DFT results

r2SCAN meta-GGA gives a Br-on-O substitution (site 1 of 3) in Fe3YBa2O8 (P4/mmm) (6.25% Br) (remark: not the ground state) a mean distance between the dopant and its 2 nearest neighbours of 2.681 Å and a volumetric strain based on volume per atom of 18.80 %.